Calculated properties

- SrAs in P-62m, No. 189, electrons in the conduction band: HSE06+SOC thermopower at room temperature for a doping level of 1e+18 cm⁻³ -384 uV/K, thermopower at room temperature for a doping level of 1e+19 cm⁻³ -198 uV/K, thermopower at room temperature for a doping level of 1e+20 cm⁻³ -73 uV/K, thermopower at room temperature for a doping level of 1e+21 cm⁻³ -34 uV/K
- TiP2S6 in Fdd2, No. 43, valence-band holes: HSE06+SOC thermopower at room temperature for a doping level of 1e+18 cm⁻³ 672 uV/K, thermopower at room temperature for a doping level of 1e+19 cm⁻³ 474 uV/K, thermopower at room temperature for a doping level of 1e+20 cm⁻³ 277 uV/K, thermopower at room temperature for a doping level of 1e+21 cm⁻³ 90 uV/K
- LuWO4Cl in P-1, No. 2, valence-band holes: HSE06+SOC thermopower at room temperature for a doping level of 1e+18 cm⁻³ 707 uV/K, thermopower at room temperature for a doping level of 1e+19 cm⁻³ 508 uV/K, thermopower at room temperature for a doping level of 1e+20 cm⁻³ 311 uV/K, thermopower at room temperature for a doping level of 1e+21 cm⁻³ 113 uV/K
- Ag2InBSe4 in I-4, No. 82, valence-band holes: r2SCAN+SOC (remark: The undoped crystal's own electrons and holes change the coefficient by 10 μV/K or more up to 10¹⁸ per cm³ at 900 K, and the second set's often at heavier doping and lower temperature too. Those values hang on the gap, and on giving electrons and holes the same relaxation time. r2SCAN usually makes a gap too narrow. HSE06 gives these bands a gap of 1.51 eV) thermopower at room temperature for a doping level of 1e+18 cm⁻³ 600 uV/K, thermopower at room temperature for a doping level of 1e+19 cm⁻³ 404 uV/K, thermopower at room temperature for a doping level of 1e+20 cm⁻³ 224 uV/K, thermopower at room temperature for a doping level of 1e+21 cm⁻³ 98 uV/K
- WO3 (tungsten trioxide) in Cmcm, No. 63, electrons in the conduction band: r2SCAN+SOC thermopower at room temperature for a doping level of 1e+18 cm⁻³ -425 uV/K, thermopower at room temperature for a doping level of 1e+19 cm⁻³ -240 uV/K, thermopower at room temperature for a doping level of 1e+20 cm⁻³ -132 uV/K, thermopower at room temperature for a doping level of 1e+21 cm⁻³ -42 uV/K
- UO2(H2AsO4)2·H2O in C2/c, No. 15, electrons in the conduction band: r2SCAN+SOC (remark: The electrons are so heavy that they may hop rather than move in bands, which the calculation assumes) thermopower at room temperature for a doping level of 1e+18 cm⁻³ -791 uV/K, thermopower at room temperature for a doping level of 1e+19 cm⁻³ -593 uV/K, thermopower at room temperature for a doping level of 1e+20 cm⁻³ -394 uV/K, thermopower at room temperature for a doping level of 1e+21 cm⁻³ -188 uV/K
- Y3AlC3 in Pmma, No. 51, electrons in the conduction band: HSE06+SOC thermopower at room temperature for a doping level of 1e+18 cm⁻³ 0 uV/K, thermopower at room temperature for a doping level of 1e+19 cm⁻³ 0 uV/K
- SrAl2O(BO3)2 in R-3c, No. 167, electrons in the conduction band: HSE06+SOC thermopower at room temperature for a doping level of 1e+18 cm⁻³ -414 uV/K, thermopower at room temperature for a doping level of 1e+19 cm⁻³ -222 uV/K, thermopower at room temperature for a doping level of 1e+20 cm⁻³ -72 uV/K
- Mg3Hf2TiN6 in C2/m, No. 12, electrons in the conduction band: HSE06+SOC thermopower at room temperature for a doping level of 1e+18 cm⁻³ -488 uV/K, thermopower at room temperature for a doping level of 1e+19 cm⁻³ -297 uV/K, thermopower at room temperature for a doping level of 1e+20 cm⁻³ -136 uV/K, thermopower at room temperature for a doping level of 1e+21 cm⁻³ -38 uV/K
- ScSbSe3 in R3m, No. 160, valence-band holes: HSE06+SOC thermopower at room temperature for a doping level of 1e+18 cm⁻³ 426 uV/K, thermopower at room temperature for a doping level of 1e+19 cm⁻³ 233 uV/K, thermopower at room temperature for a doping level of 1e+20 cm⁻³ 88 uV/K, thermopower at room temperature for a doping level of 1e+21 cm⁻³ 21 uV/K
- GeSe2 in Fdd2, electrons: r2SCAN+SOC thermopower at room temperature for a doping level of 1e+18 cm⁻³ -600 uV/K, thermopower at room temperature for a doping level of 1e+19 cm⁻³ -402 uV/K, thermopower at room temperature for a doping level of 1e+20 cm⁻³ -204 uV/K, thermopower at room temperature for a doping level of 1e+21 cm⁻³ -33 uV/K
- Sr3ScIrO6 in R-3c, holes: r2SCAN+SOC (remark: The holes are so heavy that they may hop rather than move in bands, which the calculation assumes) thermopower at room temperature for a doping level of 1e+18 cm⁻³ 785 uV/K, thermopower at room temperature for a doping level of 1e+19 cm⁻³ 587 uV/K, thermopower at room temperature for a doping level of 1e+20 cm⁻³ 388 uV/K, thermopower at room temperature for a doping level of 1e+21 cm⁻³ 185 uV/K
- Ruddlesden–Popper Li2La2Ti3O10, electrons in the conduction band: HSE06+SOC thermopower at room temperature for a doping level of 1e+18 cm⁻³ -473 uV/K, thermopower at room temperature for a doping level of 1e+19 cm⁻³ -274 uV/K, thermopower at room temperature for a doping level of 1e+20 cm⁻³ -86 uV/K, thermopower at room temperature for a doping level of 1e+21 cm⁻³ -32 uV/K
- BaAgVS4 in P2_1/m, No. 11, electrons in the conduction band: r2SCAN+SOC (remark: The undoped crystal's own electrons and holes change the coefficient by 10 μV/K or more up to 10¹⁸ per cm³ at 900 K, and the second set's often at heavier doping and lower temperature too. Those values hang on the gap, and on giving electrons and holes the same relaxation time. r2SCAN usually makes a gap too narrow) thermopower at room temperature for a doping level of 1e+18 cm⁻³ -570 uV/K, thermopower at room temperature for a doping level of 1e+19 cm⁻³ -373 uV/K, thermopower at room temperature for a doping level of 1e+20 cm⁻³ -190 uV/K, thermopower at room temperature for a doping level of 1e+21 cm⁻³ -77 uV/K
- LaTeF in P63/mmc, electrons: r2SCAN+SOC thermopower at room temperature for a doping level of 1e+18 cm⁻³ -357 uV/K, thermopower at room temperature for a doping level of 1e+19 cm⁻³ -173 uV/K, thermopower at room temperature for a doping level of 1e+20 cm⁻³ -54 uV/K
- CsTcO4 (cesium pertechnetate) in Pnma, No. 62, electrons in the conduction band: r2SCAN+SOC (remark: The electrons are so heavy that they may hop rather than move in bands, which the calculation assumes) thermopower at room temperature for a doping level of 1e+18 cm⁻³ -697 uV/K, thermopower at room temperature for a doping level of 1e+19 cm⁻³ -499 uV/K, thermopower at room temperature for a doping level of 1e+20 cm⁻³ -307 uV/K, thermopower at room temperature for a doping level of 1e+21 cm⁻³ -149 uV/K
- Ba(OH)2·3H2O in Pnma, No. 62, valence-band holes: HSE06+SOC (remark: The holes are so heavy that they may hop rather than move in bands, which the calculation assumes) thermopower at room temperature for a doping level of 1e+18 cm⁻³ 739 uV/K, thermopower at room temperature for a doping level of 1e+19 cm⁻³ 541 uV/K, thermopower at room temperature for a doping level of 1e+20 cm⁻³ 344 uV/K, thermopower at room temperature for a doping level of 1e+21 cm⁻³ 157 uV/K
- CrO3 (chromium trioxide) in Ama2, No. 40, electrons in the conduction band: r2SCAN+SOC (remark: The electrons are so heavy that they may hop rather than move in bands, which the calculation assumes) thermopower at room temperature for a doping level of 1e+18 cm⁻³ -807 uV/K, thermopower at room temperature for a doping level of 1e+19 cm⁻³ -608 uV/K, thermopower at room temperature for a doping level of 1e+20 cm⁻³ -410 uV/K, thermopower at room temperature for a doping level of 1e+21 cm⁻³ -213 uV/K
- Sr2Ta2O7 (strontium pyrotantalate) in Cmc2_1, No. 36, valence-band holes: HSE06+SOC thermopower at room temperature for a doping level of 1e+18 cm⁻³ 683 uV/K, thermopower at room temperature for a doping level of 1e+19 cm⁻³ 485 uV/K, thermopower at room temperature for a doping level of 1e+20 cm⁻³ 291 uV/K, thermopower at room temperature for a doping level of 1e+21 cm⁻³ 119 uV/K
- Rb2O2 (rubidium peroxide) in Immm, No. 71, valence-band holes: r2SCAN+SOC thermopower at room temperature for a doping level of 1e+18 cm⁻³ 629 uV/K, thermopower at room temperature for a doping level of 1e+19 cm⁻³ 431 uV/K, thermopower at room temperature for a doping level of 1e+20 cm⁻³ 239 uV/K, thermopower at room temperature for a doping level of 1e+21 cm⁻³ 85 uV/K
- Pd2OF2 in I4_1/amd, No. 141, electrons in the conduction band: HSE06+SOC thermopower at room temperature for a doping level of 1e+18 cm⁻³ -719 uV/K, thermopower at room temperature for a doping level of 1e+19 cm⁻³ -520 uV/K, thermopower at room temperature for a doping level of 1e+20 cm⁻³ -321 uV/K, thermopower at room temperature for a doping level of 1e+21 cm⁻³ -122 uV/K
- β-vanadium pentoxide, valence-band holes: HSE06+SOC thermopower at room temperature for a doping level of 1e+18 cm⁻³ 712 uV/K, thermopower at room temperature for a doping level of 1e+19 cm⁻³ 514 uV/K, thermopower at room temperature for a doping level of 1e+20 cm⁻³ 320 uV/K, thermopower at room temperature for a doping level of 1e+21 cm⁻³ 149 uV/K
- WMoO6 in Amm2, No. 38, valence-band holes: r2SCAN+SOC thermopower at room temperature for a doping level of 1e+18 cm⁻³ 727 uV/K, thermopower at room temperature for a doping level of 1e+19 cm⁻³ 528 uV/K, thermopower at room temperature for a doping level of 1e+20 cm⁻³ 330 uV/K, thermopower at room temperature for a doping level of 1e+21 cm⁻³ 136 uV/K
- BiInO2 in P6_3/mmc, No. 194, electrons in the conduction band: r2SCAN+SOC (remark: The undoped crystal's own electrons and holes change the coefficient by 10 μV/K or more up to 10²¹ per cm³ at 300 K, up to 10²¹ at 600 K and up to 10²¹ at 900 K, and the second set's often at heavier doping and lower temperature too. Those values, of which some even have their sign reversed, hang on the overlap, and on giving electrons and holes the same relaxation time. r2SCAN can close a real gap) thermopower at room temperature for a doping level of 1e+18 cm⁻³ 0 uV/K, thermopower at room temperature for a doping level of 1e+19 cm⁻³ 0 uV/K, thermopower at room temperature for a doping level of 1e+20 cm⁻³ 1 uV/K, thermopower at room temperature for a doping level of 1e+21 cm⁻³ 2 uV/K